Calculated properties

With r²SCAN, we obtain for C₂CrSc in P6₃/mmc a cell volume per atom of 10.4 Å^3/atom.
With r2SCAN+rVV10, we obtain for a film of orthorhombic Sr₂In₂O₅ (100) on cubic HgF₂ (110) a smallest cross-interface atomic separation of 2.01 Å.
With HSE06 with spin–orbit coupling, we obtain for hole carriers in C₄H₇N₈NaO₃ in P1̄ (remark: The holes are so heavy that they may hop rather than move in bands, which the calculation assumes) a (S²σ/τ)_max at T = 300 K of 4.6 ×10¹⁰ W/(m K² s), a (S²σ/τ)_max at T = 600 K of 4.7 ×10¹⁰ W/(m K² s) and a (S²σ/τ)_max at T = 900 K of 4.5 ×10¹⁰ W/(m K² s).
With r2SCAN+rVV10, we obtain for Rb2TlBr5 in I4mm a density of states effective mass for electrons of 0.43 m_0, a N_C (300 K) of 7e+18 cm⁻³, a splitting between the lowest and second-lowest conduction bands of 2.98 eV, a hole effective mass of 1.5 m_0, a m*_DOS,h of 5.6 m_0 and an effective valence band density of states (300 K) of 3.3e+20 cm⁻³.
Calculations on amorphous Ge84Pb16 oxide with r2SCAN+rVV10 (remark: a learned potential made the glass) yield a mass per unit volume of 4.70 g/cc.
Calculations on a neutral Hg vacancy (next to 3 S and 1 Te) in Cd2Hg2STe3 in P3m1 (32-atom cell, from the pure elements) with r²SCAN (remark: doubtful) yield a formation enthalpy of 1.59 eV.
Calculations on Cs₃In₃P₂ in R3̄m with SevenNet-0 (machine-learned potential) (remark: doubtful: it relaxed to a cell whose proportions differ from the given one's by over 8%) yield an elastic tensor component C44 of 4.06 GPa, a Voigt-Reuss-Hill Poisson ratio ν_VRH of 0.395, an aggregate compressional wave velocity V_P of 2.095 km s⁻¹, a v_t (polycrystal) of 0.872 km s⁻¹ and a Debye temperature derived from elastic moduli of 88.91 K.
Calculations on AsCaClYb in R3m with r2SCAN+rVV10 yield a bulk resistivity times mean free path along the axis where the product is largest of 240 ×10⁻¹⁶ Ω m².